Computed values

Crystal & Space group & Theory & Screening parameter [Å⁻¹] \\
\hline
InAl₂P₃ & Cc & a fit to the RPA's screening (on r²SCAN's bands) & 1.20 \\